CuAuAl [Ama2]; r2SCAN; width of the hyperbolic frequency range: 0.00 eV; mean imaginary dielectric constant ε₂ due to interband transitions at wavelengths of 800 to 2500 nm: 20
Zr₄PtAu [P4/mcc]; r2SCAN; width of the hyperbolic frequency range: 0.00 eV; mean imaginary dielectric constant ε₂ due to interband transitions at wavelengths of 800 to 2500 nm: 59